hexagonal close-packed lithium | PBEsol | resistivity from phonons at 300 K (in the basal plane) 10.25 μΩ cm | resistivity from phonons at 300 K (along c) 9.661 μΩ cm | electron-phonon coupling constant λ 0.374 | electrons' mean free path at 300 K 10.42 nm; vs observed: Li (Im-3m): resistivity = 8.55 μΩ cm (DC); Li (phase not stated): electron–phonon coupling constant = 0.4 (recommended thermodynamic lambda)
hcp Mg [P63/mmc] | PBEsol | resistivity from phonons at 300 K (in the basal plane) 4.011 μΩ cm | resistivity from phonons at 300 K (along c) 3.425 μΩ cm | electron-phonon coupling constant λ 0.239 | electrons' mean free path at 300 K 26.31 nm; vs observed: resistivity = 4.55 μΩ cm (single crystal, in the basal plane, 298 K), resistivity = 3.94 μΩ cm (single crystal, along c, 300 K), electron–phonon coupling constant = 0.29 (hcp, tunnelling, proximity tunnel effect)
ε-tantalum nitride [P-62m], at 9 GPa | r2SCAN | resistivity from phonons at 300 K (in the basal plane) 10.20 μΩ cm | resistivity from phonons at 300 K (along c) 10.60 μΩ cm | electron-phonon coupling constant λ 0.110 | electrons' mean free path at 300 K 36.84 nm; vs observed: TaN (ε, P-62m) at ambient pressure: resistivity = 128 μΩ cm